DFT results

Within r2SCAN+rVV10, Bi2K (Fd-3m) is found to have a one-dimensional r.m.s. amplitude of vibration of potassium atoms at 298 K of 0.168 Å and a one-dimensional r.m.s. amplitude of vibration of bismuth atoms at 298 K of 0.131 Å.
MnSb3 (Pnma) was studied in r²SCAN, where its nearest-neighbour Mn–Sb distance equals 2.75 Å.
Within r²SCAN, Nb3Ru4Sn (Pmma) is found to have a magnetic moment per atom of 0.10 μ_B/atom.
Within HSE06, of the electrons alone, at long wavelengths, Ta2Sr2O7 (Cmcm) is found to have an optical birefringence of 0.069 and a refractive index of 1.971.
Al4Pt4Th3 (Immm) was studied in r²SCAN, where its interband ε_2 at 3 eV equals 16 and its interband ε_2 at 5 eV equals 7.9.
Within r²SCAN, the 121Sb Mössbauer spectrum of SrVSbO6 (P-31c) is found to have a Sb Mössbauer isomer shift with respect to InSb of 7.80 mm/s, an antimony nuclear quadrupole coupling e²Qq of -0.77 mm/s, a Sb-site V_zz of 1.75 ×10²¹ V/m² and an asymmetry parameter of the electric field gradient at Sb of 0.00.
Within r²SCAN, Ga2Ag5Ba (Immm) is found to have a Ga 4p electron count per atom (filled states) of 2.7 and a centroid of the occupied Ga 4p PDOS (E_F = 0) of -2.38 eV.
Al3Na7O8 (P-1) was studied in r²SCAN, where its shear modulus G equals 39.3 GPa, its modulus of elasticity in tension equals 98.9 GPa, its Poisson's ratio (μ) equals 0.26, its mass density equals 2.68 g/cm3, its bulk modulus B equals 66.9 GPa and its universal anisotropy index A^U equals 0.38.
Within r²SCAN, Zn6Ti (R-3m) is found to have a ratio of absorption cross-section to particle volume for a small sphere suspended in water at wavelengths of 400 to 700 nm of 11 μm²/μm³ and a ratio of absorption cross-section to particle volume for a small sphere suspended in water at wavelengths of 700 to 1350 nm of 6.3 μm²/μm³.
Within r²SCAN, SnMn2CrN (P4/mmm) is found to have an interband ε_2 at 3 eV of 12 and an interband ε_2 at 5 eV of 7.6.
TiSe3 (P21/m) was studied in MVS, where its computed band gap equals 0.21 eV.
Within r2SCAN+rVV10, Ru(0001) bonded to wolframite-type MgWO4(010) (remark: this method failed a lab check: a work of adhesion's change between two substrates) is found to have a work of interfacial separation per unit area of 1.13 J/m^2, a metal–substrate work of adhesion W_a (not exceeding 2σ_metal) of 1.13 J/m^2 and a Young's contact angle of 131 deg.